First-principles data

With r2SCAN with HSE06 band edges, we obtain for an aluminum self-interstitial (Al_i) in ZnAl2O4 spinel (space group Fd-3m) (under the most favorable growth conditions for the defect) a formation energy at the VBM for charge state +1 of 4.91 eV and a formation energy at the VBM for charge state 0 of 10.82 eV. Calculations on a silicon-on-beryllium antisite defect (Si_Be) in ordered BeGe0.5Si0.5P2 (space group I-4) (2a position (0, 0, 0), optimal growth conditions for forming this defect) with r2SCAN with HSE06 band edges (remark: further charges may be stable) yield a formation energy at the VBM for charge state +2 of -1.02 eV, a formation energy at the VBM for charge state +1 of 0.38 eV and a formation energy at the VBM for charge state 0 of 1.91 eV. Calculations on a bismuth vacancy (V_Bi) in AgBiSCl2 (space group Cmcm) (under the most favorable growth conditions for the defect) with r2SCAN with HSE06 band edges yield a formation energy at the VBM for charge state +1 of 2.00 eV, a formation energy at the VBM for charge state -1 of 2.98 eV, a formation energy at the VBM for charge state -2 of 3.35 eV and a formation energy at the VBM for charge state -3 of 3.87 eV. Calculations on a phosphorus-on-oxygen substitution (P_O) in monoclinic HfO2 (4e site at (0.43, 0.17, 0.66), most favorable growth conditions for the defect) with r2SCAN with HSE06 band edges (remark: further charges may be stable) yield a formation energy at the VBM for charge state +3 of -4.63 eV, a formation energy at the VBM for charge state +2 of -1.63 eV, a formation energy at the VBM for charge state +1 of 0.86 eV, a formation energy at the VBM for charge state 0 of 4.36 eV and a formation energy at the VBM for charge state -1 of 7.58 eV. With r2SCAN with HSE06 band edges, we obtain for a zinc vacancy (V_Zn) in ordered Mg0.4Zn0.6Se0.2S0.8 (space group I-4m2) (2a position (0, 0, 0), optimal growth conditions for forming this defect) (remark: further charges may be stable) a formation energy at the VBM for charge state +4 of 1.32 eV, a formation energy at the VBM for charge state +3 of 1.42 eV, a formation energy at the VBM for charge state +2 of 1.35 eV, a formation energy at the VBM for charge state 0 of 2.90 eV, a formation energy at the VBM for charge state -1 of 3.75 eV and a formation energy at the VBM for charge state -2 of 5.31 eV. Calculations on Te on Ga's site in Sc3GaTe6 (space group Cmc21) (in the growth that favours it most) with r2SCAN+rVV10 with HSE06 band edges (remark: further charges may be stable) yield a formation energy at the VBM for charge state +1 of 1.03 eV, a formation energy at the VBM for charge state 0 of 1.14 eV and a formation energy at the VBM for charge state -1 of 1.21 eV. Calculations on a zinc self-interstitial (Zn_i) in hexagonal ZnTiO3 (under the most favorable growth conditions for the defect) with r2SCAN with HSE06 band edges (remark: further charges may be stable) yield a formation energy at the VBM for charge state +2 of -4.61 eV and a formation energy at the VBM for charge state 0 of 3.17 eV. With r2SCAN with HSE06 band edges, we obtain for a chromium-on-lithium substitution (Cr_Li) in Rb2Li14Pb3O14 (space group Immm) (Wyckoff 8l, (x, y, z) = (0, 0.35, 0.27), allowed chemical potentials minimizing the defect's ΔHf) (remark: further charges may be stable) a formation energy at the VBM for charge state +5 of -2.10 eV, a formation energy at the VBM for charge state +4 of -2.39 eV, a formation energy at the VBM for charge state +3 of -2.01 eV, a formation energy at the VBM for charge state +1 of 2.69 eV and a formation energy at the VBM for charge state 0 of 5.41 eV.